Calculated properties

Ru2Be3 [P4/mbm] by r2SCAN meta-GGA → energy above hull 0.0 meV/atom, cohesive energy 5.22 eV/atom, states at Fermi level 0.07 per eV per atom, unenhanced Sommerfeld coefficient 0.85 mJ/(mol K²), density 7.67 g/cm³
Ag5Au4Zn2 [P2/m] by r2SCAN meta-GGA → energy above hull 30 meV/atom, cohesive energy 2.91 eV/atom, states at Fermi level 0.26 per eV per atom, unenhanced Sommerfeld coefficient 6.6 mJ/(mol K²), density 12.85 g/cm³, formation energy with spin-orbit coupling -0.101 eV/atom
BaNi2Ge2 [I4/mmm] by r2SCAN meta-GGA → energy above hull 32 meV/atom, cohesive energy 4.31 eV/atom, states at Fermi level 0.52 per eV per atom, unenhanced Sommerfeld coefficient 6.15 mJ/(mol K²), density 6.54 g/cm³
TaNbW2B4 [Pmm2] by r2SCAN meta-GGA → energy above hull 0.0 meV/atom, cohesive energy 7.52 eV/atom, states at Fermi level 0.35 per eV per atom, unenhanced Sommerfeld coefficient 6.56 mJ/(mol K²), density 13.17 g/cm³, formation energy with spin-orbit coupling -0.629 eV/atom
CaMg3Sn2 [C2/m] by r2SCAN meta-GGA → energy above hull 105 meV/atom, cohesive energy 2.64 eV/atom, states at Fermi level 0.34 per eV per atom, unenhanced Sommerfeld coefficient 4.74 mJ/(mol K²), density 3.70 g/cm³, formation energy with spin-orbit coupling -0.351 eV/atom
Hf3FeAl3Si2 [P-62m] by r2SCAN meta-GGA → energy above hull 60 meV/atom, cohesive energy 5.43 eV/atom, states at Fermi level 0.55 per eV per atom, unenhanced Sommerfeld coefficient 11.61 mJ/(mol K²), density 8.38 g/cm³, formation energy with spin-orbit coupling -0.565 eV/atom
Y3Ir2Pd [P4/mmm] by r2SCAN meta-GGA → energy above hull 13 meV/atom, cohesive energy 6.01 eV/atom, states at Fermi level 0.38 per eV per atom, unenhanced Sommerfeld coefficient 5.34 mJ/(mol K²), density 10.25 g/cm³, formation energy with spin-orbit coupling -0.871 eV/atom
PrOs4B4 [P42/n] by r2SCAN meta-GGA (remark: 4f levels left out) → energy above hull 0.0 meV/atom, states at Fermi level 0.70 per eV per atom, unenhanced Sommerfeld coefficient 14.76 mJ/(mol K²), density 13.58 g/cm³, formation energy with spin-orbit coupling -0.412 eV/atom
Cr2NiPt6 [Fmmm] by r2SCAN meta-GGA → energy above hull 3 meV/atom, cohesive energy 5.39 eV/atom, states at Fermi level 0.70 per eV per atom, unenhanced Sommerfeld coefficient 14.76 mJ/(mol K²), density 17.18 g/cm³, formation energy with spin-orbit coupling -0.298 eV/atom
NbIr5Ga4 [P4/mmm] by r2SCAN meta-GGA → energy above hull 70 meV/atom, cohesive energy 5.85 eV/atom, states at Fermi level 0.24 per eV per atom, unenhanced Sommerfeld coefficient 5.6 mJ/(mol K²), density 15.57 g/cm³, formation energy with spin-orbit coupling -0.485 eV/atom
LaSc2O2N [P-3m1] by r2SCAN meta-GGA → energy above hull 55 meV/atom, cohesive energy 6.59 eV/atom, states at Fermi level 0.18 per eV per atom, unenhanced Sommerfeld coefficient 2.52 mJ/(mol K²), density 5.90 g/cm³
Mg3TiIr4 [P4/mmm] by r2SCAN meta-GGA → energy above hull 20 meV/atom, cohesive energy 5.41 eV/atom, states at Fermi level 0.34 per eV per atom, unenhanced Sommerfeld coefficient 6.32 mJ/(mol K²), density 12.62 g/cm³, formation energy with spin-orbit coupling -0.595 eV/atom
BaSr2LaSe4 [P2/m] by r2SCAN+rVV10 → energy above hull 51 meV/atom, cohesive energy 4.95 eV/atom, states at Fermi level 0.29 per eV per atom, unenhanced Sommerfeld coefficient 5.44 mJ/(mol K²), density 5.16 g/cm³
BaLa3In4 [Pmma] by r2SCAN meta-GGA → energy above hull 59 meV/atom, cohesive energy 3.51 eV/atom, states at Fermi level 0.55 per eV per atom, unenhanced Sommerfeld coefficient 10.24 mJ/(mol K²), density 6.51 g/cm³
YTaPt6 [P4/mmm] by r2SCAN meta-GGA → energy above hull 6 meV/atom, cohesive energy 6.69 eV/atom, states at Fermi level 0.13 per eV per atom, unenhanced Sommerfeld coefficient 2.40 mJ/(mol K²), density 18.22 g/cm³, formation energy with spin-orbit coupling -0.892 eV/atom
GdPd2Ge [Pnma] by r2SCAN meta-GGA → energy above hull 0.0 meV/atom, cohesive energy 4.92 eV/atom, states at Fermi level 0.38 per eV per atom, unenhanced Sommerfeld coefficient 3.64 mJ/(mol K²), density 9.93 g/cm³
TiTa2Rh [P4mm] by r2SCAN meta-GGA → energy above hull 55 meV/atom, cohesive energy 6.89 eV/atom, states at Fermi level 0.56 per eV per atom, unenhanced Sommerfeld coefficient 5.24 mJ/(mol K²), density 12.94 g/cm³, formation energy with spin-orbit coupling -0.383 eV/atom
AgInMo2O8 [C2] by r2SCAN meta-GGA → energy above hull 20 meV/atom, cohesive energy 5.08 eV/atom, states at Fermi level 0.12 per eV per atom, unenhanced Sommerfeld coefficient 3.4 mJ/(mol K²), density 5.74 g/cm³
Ce4O4S3 [Pbam] by r2SCAN meta-GGA → energy above hull 0.0 meV/atom, cohesive energy 6.47 eV/atom, states at Fermi level 1.19 per eV per atom, unenhanced Sommerfeld coefficient 30.7 mJ/(mol K²), density 5.99 g/cm³
La8CoRuIr2 [P2/m] by r2SCAN meta-GGA → energy above hull 47 meV/atom, cohesive energy 5.13 eV/atom, states at Fermi level 0.73 per eV per atom, unenhanced Sommerfeld coefficient 20.8 mJ/(mol K²), density 7.07 g/cm³, formation energy with spin-orbit coupling -0.387 eV/atom
V9GaGe2 [Pmmm] by r2SCAN meta-GGA → energy above hull 17 meV/atom, cohesive energy 4.72 eV/atom, states at Fermi level 1.24 per eV per atom, unenhanced Sommerfeld coefficient 35.2 mJ/(mol K²), density 6.93 g/cm³
In4Bi3 [R-3] by r2SCAN+rVV10 → energy above hull 63 meV/atom, cohesive energy 2.57 eV/atom, states at Fermi level 0.44 per eV per atom, unenhanced Sommerfeld coefficient 7.21 mJ/(mol K²), density 8.71 g/cm³, formation energy with spin-orbit coupling 0.027 eV/atom
Ti2Au2Ga [Cmmm] by r2SCAN meta-GGA → energy above hull 92 meV/atom, cohesive energy 4.22 eV/atom, states at Fermi level 0.54 per eV per atom, unenhanced Sommerfeld coefficient 6.40 mJ/(mol K²), density 11.06 g/cm³, formation energy with spin-orbit coupling -0.426 eV/atom
NbPd4Cu [C2/m] by r2SCAN meta-GGA → energy above hull 32 meV/atom, cohesive energy 4.76 eV/atom, states at Fermi level 0.48 per eV per atom, unenhanced Sommerfeld coefficient 6.78 mJ/(mol K²), density 10.92 g/cm³